Computed values

DFT (PBEsol) run on TiCr3C2N2 in C2/m finished: volume of the conventional unit cell = 135.0 Å³, number of atoms in the cell = 16
DFT (PBEsol) run on PbCd2Se3 in C2/c finished: unit cell volume (Z = 4) = 578.6 Å³
HSEsol run on Na2MnGe2Se6 in I4/mcm finished: unit cell volume = 1177 Å³, number of formula units Z = 4
PET-OMat-S (machine-learned potential) run on TiMo3W2PtCu in Pm finished: volume of the unit cell (Z = 1) = 123.4 Å³, volume per atom = 15.42 Å³
r2SCAN meta-GGA run on NbNi2Si in Fm-3m finished: unit cell volume (Z = 4) = 201.2 Å³, volume per atom = 12.58 Å³
PET-MAD-S 1.6 (machine-learned potential) run on LiGaTe2 in P4/mmm finished: volume of the conventional unit cell = 100.6 Å³, number of formula units Z = 1, volume per atom = 25.15 Å³
DFT (PBEsol) run on Na2MgCdAs2 in P-4m2 finished: unit-cell volume = 137.2 Å³, number of atoms in the cell = 6, volume per atom = 22.87 Å³
r2SCAN+U run on CuP4O11 in P-1 finished: volume of the unit cell (Z = 4) = 790.4 Å³
r2SCAN meta-GGA run on La4Au3Ag in Pmm2 finished: unit cell volume (8 atoms) = 223.7 Å³, volume per atom = 27.97 Å³
MACE-MPA-0 (machine-learned potential) run on Cu2ZnGeTe4 in I-4 finished: unit cell volume = 453.7 Å³, number of formula units Z = 2, volume per atom = 28.36 Å³
vdW-DF3-opt1 run on Pt2Se2ClF3 in P1 finished: unit cell volume = 141.3 Å³, number of formula units Z = 1
r2SCAN meta-GGA run on Y2MnO2Se2 in Cmc2_1 finished: unit cell volume (56 atoms) = 1032 Å³